Calculated properties

- Ag₉Au₂Sn in P4/mmm: DFT-r2SCAN Sn 5p electron count per atom (filled states) 3.1, band center ε_5p − EF of occupied Sn states -3.46 eV
- RuAu₂Zn₅ in I4/mmm: DFT-r2SCAN bulk modulus K 139 GPa